DFT results

[r2SCAN] chromium germanium carbide MAX phase in P6_3/mmc: per-atom electron population of the occupied C(2p) states = 3.3, carbon 2p band centre (filled states only, Fermi level at zero) = -4.61 eV
[r2SCAN+U] SrNi2F8 in C2: per-atom electron population of the occupied Ni(3d) states = 7.9, centre of gravity of the occupied Ni 3d states with respect to the top of the valence band = -3.22 eV, per-atom electron population of the occupied F(2p) states = 5.6, centre of gravity of the occupied F 2p states with respect to the top of the valence band = -2.71 eV